DFT results

SiS₂ (010)/CuInS₂ (110) heterojunction by r2SCAN+rVV10 with HSE06 band edges => VBO (SiS₂ relative to CuInS₂) -1.31 eV, CBO (SiS₂ relative to CuInS₂) 1.37 eV
YNiRhGa2 (I-4m2) by DFT-r2SCAN => R at λ = 450 nm 47 %, R at λ = 550 nm 55 %, R at λ = 633 nm 59 %, R at λ = 650 nm 59 %
GaAlNP (R3m), -1% isotropic strain within the (0001) plane by TM => elastic strain energy 2.187 meV/atom, mean in-plane stress (negative in compression) -2.257 GPa
LuNb₆Cl₁₈ (R-3), Lu and Nb on each other's sites, charge: 0 by r2SCAN+rVV10 => E_f (close antisite pair) 3.03 eV
HgZnSe2 (Pna21) by r2SCAN+rVV10 and r2SCAN => single-crystal elastic constant C44 16.6 GPa, single-crystal elastic constant C55 16.1 GPa, single-crystal elastic constant C66 18.7 GPa
C₄H₇I₂NS₂ (Cc) by r2SCAN+rVV10 => electron m* at 9° relative to the c axis 7.0 m0, b-axis electron effective mass 14 m0, m_e* at 9° from the (100) plane normal 39 m0
CsNa₃Hg (P2₁/m) by DFT-r2SCAN => R at λ = 450 nm 74 %, R at λ = 550 nm 73 %, R at λ = 633 nm 71 %, R at λ = 650 nm 71 %
Be₄TeO₇ (F-43m), electrons by r2SCAN+SOC => thermoelectric power at 900 K and a carrier density of 1e+18 cm⁻³ -500 uV/K, thermoelectric power at 900 K and a carrier density of 1e+19 cm⁻³ -304 uV/K, thermoelectric power at 900 K and a carrier density of 1e+20 cm⁻³ -130 uV/K
Ac(CN₂)I (P2₁/m) by r2SCAN shifted to the HSE06 gap => refractive index along the b axis at 589 nm 2.06, n(589 nm) nearly ⊥ ab 2.16, refractive index at 589 nm in a direction 9° from the a axis 2.55
LaPtGe (I4₁md) by DFT-r2SCAN => α_V/3 at 300 K 9.6 10⁻⁶/K, mean α_L (300–1000 K) 9.9 10⁻⁶/K, α_L (full QHA, 300 K) 10.1 10⁻⁶/K, thermal expansivity due to electrons 0.1 10⁻⁶/K, average Gruneisen parameter at 300 K 1.72, (∂P/∂T)_V at 300 K 3.0 MPa/K
Ba3CoC4 (C2/m) by HSEsol => volume per atom 20.0 Å³ per atom
ordered In₀.₂₅Al₀.₇₅N (P3m1), under uniaxial strain of +1% in the [0001] direction by GLLB-SC => computed energy gap 2.53 eV
Sr₂PtCuP₂ (P-6m2) by DFT-r2SCAN => interband contribution to ε_2 at 3 eV 7.7, interband contribution to ε_2 at 5 eV 6.2
W₂MoSe₂S₄ (P-6m2), N-for-Se substitution by r2SCAN+rVV10 with HSE06 band edges => no. of unpaired e⁻ (charge 0) 1, no. of unpaired e⁻ (charge -1) 0.00
La₃Ni₄ (Cmcm) by r2SCAN+DMFT at 600 K with a fixed double counting => spectral weight on magnetic ions normalised to the total at the poorer edge of the DMFT energy gap, assigned 0 if there is no gap or a broad band sets it 0.00 %
Sr₂Mg₃In₂ (C2/m) by DFT-r2SCAN => shear elastic modulus 18.4 GPa, Young's modulus (Y) 46.6 GPa, Poisson's ratio (μ) 0.26, density 3.81 g cm⁻³, bulk modulus B 32.3 GPa, universal anisotropy index (5G_V/G_R + K_V/K_R − 6) 1.0